DFT results

Q: What does r2SCAN+rVV10 give for ZnCO3·5H2O (P21/c)?
A: The formation energy is -1.20 eV per atom.

Q: What does r2SCAN+U give for Mg2NiNb2O8 (C2/c)?
A: The formation energy is -2.78 eV per atom.

Q: What does r2SCAN give for tetragonal CaTiO3 (I4/mcm)?
A: The formation energy is -3.43 eV per atom.
In the lab, CaTiO3 (Pnma) shows a formation enthalpy of -1658.5 kJ/mol (298 K).

Task: estimate the PET-OMAD-S (machine-learned potential) result for Cu2AlGaSe4 (I-4).
Answer: formation energy -0.52 eV per atom

Q: What does r2SCAN give for K2O2 (Immm)?
A: The formation energy is -1.18 eV per atom.
As measured, K2O2 (Cmce) has a formation enthalpy of -494.1 kJ/mol, or -1.28 eV/atom (298.15 K).

Task: estimate the HSE06 result for K2CaTa2O7 (I4/mmm) (remark: doubtful: it includes the strain energy of another functional's geometry).
Answer: formation energy -2.83 eV per atom

Task: estimate the r2SCAN result for C14 Laves phase EuMg2.
Answer: formation energy -0.13 eV per atom

Q: What does r2SCAN+rVV10 give for TaNbTe4 (P1)?
A: The formation energy is -0.48 eV per atom.

Q: What does r2SCAN give for α-MnS (Fm-3m)?
A: The formation energy is -1.08 eV per atom.
As measured, MnS (Fm-3m) has a formation enthalpy of -51.2 kcal/mol (α, 298 K).

Task: estimate the r2SCAN result for Hf2TaCN (R3m).
Answer: formation energy -1.15 eV per atom

Task: estimate the LDA result for MoPt6Zn (P4/mmm) (remark: doubtful: it includes the strain energy of another functional's geometry).
Answer: formation energy -0.34 eV per atom

Q: What does r2SCAN+U give for Tl2AgPuCl6 (P2_1/c)?
A: The formation energy is -1.59 eV per atom.

Q: What does r2SCAN+D4 give for Bi8S3 (R-3m)?
A: The formation energy is -0.17 eV per atom.

Q: What does r2SCAN give for YScAu4Al2 (R-3m)?
A: The formation energy is -0.75 eV per atom.

Q: What does r2SCAN+D3(BJ) give for Mg4STe3 (P3m1)?
A: The formation energy is -1.16 eV per atom.

Task: estimate the r2SCAN result for MoIrPt (Imm2).
Answer: formation energy -0.31 eV per atom

Task: estimate the r2SCAN result for perovskite SrHfS3 (Pnma).
Answer: formation energy -2.09 eV per atom

Q: What does r2SCAN give for HfNb2B4 (Immm)?
A: The formation energy is -0.93 eV per atom.

Q: What does r2SCAN give for V4Cr (R-3m)?
A: The formation energy is 0.02 eV per atom.

Q: What does LDA give for ScPd2Cu (P4/mmm)?
A: The formation energy is -0.76 eV per atom.

Q: What does r2SCANh give for SnWO4 (Pnna)?
A: The formation energy is -1.98 eV per atom.
As measured, SnWO4 (phase not stated) has a formation enthalpy of -1163 kJ/mol (298 K).

Task: estimate the r2SCAN result for Nb3Cu (P4/nmm).
Answer: formation energy 0.03 eV per atom

Q: What does r2SCAN+rVV10 give for K2LaP2S7 (P2_1/c)?
A: The formation energy is -1.25 eV per atom.

Task: estimate the r2SCAN+rVV10 result for CsZr2AlSiTe2 (I-4m2).
Answer: formation energy -0.89 eV per atom

Task: estimate the MACE-MPA-0 (machine-learned potential) result for MgZrSc5Sn (Amm2).
Answer: formation energy -0.20 eV per atom

Task: estimate the r2SCAN result for BaSrBiInO6 (P4_2/nnm).
Answer: formation energy -2.13 eV per atom

Q: What does r2SCAN give for TiFe4Si2 (P4_2/mnm)?
A: The formation energy is -0.28 eV per atom.

Task: estimate the PBEsol result for YSAt (P2_1/m).
Answer: formation energy -1.74 eV per atom

Q: What does SCAN give for TiRuNiAl (F-43m)?
A: The formation energy is -0.81 eV per atom.

Task: estimate the r2SCAN result for Hf3N (P6_322).
Answer: formation energy -1.05 eV per atom

Q: What does PBEsol give for BaPdAlSi2 (I4mm)?
A: The formation energy is -0.54 eV per atom.

Task: estimate the r2SCAN result for AgZrPd2 (P4/mmm) (remark: doubtful: it includes the strain energy of another functional's geometry).
Answer: formation energy -0.54 eV per atom